We ran PET-OMat-S (machine-learned potential) on GeSc2SiV2 [#107] and found that its lowest zone-center optical phonon frequency (negative if imaginary) is 141.6 cm^-1. When valence-band holes in P2S7 [#2] is calculated with HSE06 + SOC, the highest power factor normalised by the relaxation time at 300 K is 8.0 ×10¹⁰ W/(m K² s) and the highest power factor normalised by the relaxation time at 600 K is 13 ×10¹⁰ W/(m K² s). We ran r2SCAN+U on AlCa2CrO5 [#46] and found that its elastic stiffness constant C11 is 251 GPa, its elastic stiffness constant C12 is 109 GPa, its elastic stiffness constant C13 is 73.0 GPa, its elastic stiffness constant C22 is 276 GPa, its elastic stiffness constant C23 is 96.7 GPa and its elastic stiffness constant C33 is 260 GPa. We ran r2SCAN+U+rVV10 on KFeBr3 [Pnma] and found that its cv at 298 K is 0.362 J/(g K). We ran HSE06 hybrid DFT on CdS2Zn [#160] (-0.8% uniaxial strain along [0001]) and found that its theoretical band-gap energy is 2.48 eV. We ran MACE-MPA-0 (machine-learned potential) on C4MoV3 [#123] and found that its ΔHf is -0.29 eV per atom. We ran r2SCAN meta-GGA on As2CaO8Zr [#119] and found that its Kurtz–Perry effective second-harmonic generation coefficient dKP is 2.44 pm/V, its largest nonlinear optical coefficient d with fundamental and second harmonic polarised in the same direction is 3.33 pm/V and its Miller's delta is 0.133 pm/V. We ran r2SCAN meta-GGA on PbSiO3 [P2/c] and found that its average Bader volume of Pb is 24.0 Å3, its average Bader volume of Si is 2.8 Å3 and its average Bader volume of O is 15.9 Å3. When Pt4Sc5Zr [#123] is calculated with r2SCAN meta-GGA, the Fermi-level density of states is 0.64 per eV per atom. We ran B3LYP on cubic lead difluoride and found that its theoretical band-gap energy is 6.15 eV. When it is measured, the band gap is 5.0 eV (cubic). When a (010)-oriented γ-tellurium dioxide surface [#19] (outermost layer Te, subsurface O) is calculated with r2SCAN meta-GGA, the outward shift δz of outer Te atoms with respect to mid-slab is -0.17 angstrom. We ran r2SCAN + SOC on electron transport in elpasolite cesium sodium yttrium fluoride and found that its absolute Seebeck coefficient S(T = 600 K) at doping level N = 1e+18 cm⁻³ is -484 uV/K, its absolute Seebeck coefficient S(T = 600 K) at doping level N = 1e+19 cm⁻³ is -289 uV/K and its absolute Seebeck coefficient S(T = 600 K) at doping level N = 1e+20 cm⁻³ is -117 uV/K. When Ag2Cs3F9Rb [#164] is calculated with r2SCAN meta-GGA, the ΔHf is -2.23 eV per atom. When Cs3RbTe2 [#115] is calculated with PET-OMAD-S (machine-learned potential), the stiffness matrix element C44 is 4.18 GPa, the νH is 0.329, the longitudinal sound speed in the polycrystalline material is 2.120 km s⁻¹, the vt (polycrystal) is 1.071 km s⁻¹ and the Debye temperature (elastic) is 94.01 K. We ran r2SCAN meta-GGA on Ga4MnS8Zn [#5] (at 600 K) and found that its κL along a is 4.4 W/m·K, its κ_lat (b axis) is 6.2 W/m·K and its c-axis phonon thermal conductivity kph is 4.0 W/m·K. We ran HSE06 hybrid DFT on a random solid solution of ZrO0.061Se1.939 [#164] (remark: The cell didn't keep the structure that is given, since its atoms moved up to 0.9 Å from their sites, so its values are those of a distorted form) and found that its theoretical band-gap energy is 1.06 eV. When Ca4NiZn3 [#25] is calculated with r2SCAN meta-GGA, the ρλ along the worst axis is 26.7 ×10⁻¹⁶ Ω m². When CeRb2S4Sr [#10] is calculated with HSE06 hybrid DFT, the theoretical band-gap energy is 2.04 eV. When CaRuZn3 [Cmcm] is calculated with r2SCAN meta-GGA, the real part of the dielectric constant at a wavelength of 633 nm is -4.9 and the imaginary part of the dielectric function at 633 nm is 20. We ran r2SCAN+rVV10 on Al2BaTe4 [#125] and found that its n(Ba 5p) per atom summed over filled states is 6.0, its occupied Ba 5p band centre relative to the VBM is -12.88 eV, its n(Al 3p) per atom summed over filled states is 1.8, its n(Te 5s) per atom summed over filled states is 1.7, its occupied Te 5s band centre relative to the VBM is -10.24 eV and its n(Te 5p) per atom summed over filled states is 4.7. We ran DFT (PBEsol) on TaV2Ge6 [C222] and found that its mean atomic volume is 14.8 A^3/atom. We ran r2SCAN meta-GGA on Al3BaTi5 [#129] and found that its mean atomic volume is 21.6 A^3/atom. When BaGeLi2S4 [#121] is calculated with r2SCAN meta-GGA, the n(Ba 5p) per atom summed over filled states is 6.0, the occupied Ba 5p band centre relative to the VBM is -11.69 eV, the n(Ge 4s) per atom summed over filled states is 1.2, the occupied Ge 4s band centre relative to the VBM is -9.56 eV, the n(Ge 4p) per atom summed over filled states is 2.2 and the n(S 3p) per atom summed over filled states is 5.0. When BrCuI5Na2Y [#1] is calculated with r2SCAN meta-GGA (remark: doubtful), the hole effective mass (harmonic mean over directions) is 1.340 mₑ. We ran HSE06+D3 on ClHIn2N2 [#164] and found that its theoretical smallest direct gap is 1.52 eV, its theoretical band gap including spin-orbit coupling is 1.51 eV, its ρ_calc is 5.54 g/cc and its formation energy ΔEcp relative to the most competing phases is 68 meV per atom. When GaGeSe3 [#162] is calculated with r2SCAN+rVV10, the elastic stiffness constant C11 is 121 GPa, the elastic stiffness constant C12 is 42.5 GPa, the elastic stiffness constant C13 is 8.8 GPa, the elastic stiffness constant C33 is 33.1 GPa, the elastic stiffness constant C44 is 5.4 GPa and the elastic stiffness constant C15 is 1.6 GPa. We ran DFT (PBEsol) on La2MnO4 [Fmmm] (remark: doubtful: it relaxed to a cell whose proportions differ from the given one's by over 8%) and found that its mean atomic volume is 13.2 A^3/atom. We ran r2SCAN meta-GGA on Ba3CoO5 [#130] and found that its mean atomic volume is 17.2 A^3/atom. When BAs(001) covered by TaN is calculated with r2SCAN with HSE06 band edges (remark: this method failed a lab check: a barrier's change between two contacts on one III–V crystal; this method failed a lab check: a barrier's change between two nitrides or other such compounds on Si or Ge), the electron injection barrier is 1.24 eV and the hole injection barrier is 0.53 eV. When Ag8Pt [#139] is calculated with SOGGA, the theoretical band-gap energy is 0.00 eV. When Bi2GaLa [#123] is calculated with r2SCAN+rVV10 (remark: metallic, and in good metals electrons carry most of the heat), the bulk/shear modulus ratio is 3.01, the longitudinal wave velocity is 2.97 km s⁻¹, the speed of sound (transverse waves) is 1.43 km s⁻¹, the average speed of sound is 1.60 km s⁻¹, the Debye temperature is 157 K and the minimum lattice thermal conductivity is 0.35 W/m·K. When electron transport in indium antimonate [#14] is calculated with r2SCAN + SOC, the absolute Seebeck coefficient S(T = 300 K) at doping level N = 1e+18 cm⁻³ is -310 uV/K, the absolute Seebeck coefficient S(T = 300 K) at doping level N = 1e+19 cm⁻³ is -133 uV/K and the absolute Seebeck coefficient S(T = 300 K) at doping level N = 1e+20 cm⁻³ is -35 uV/K.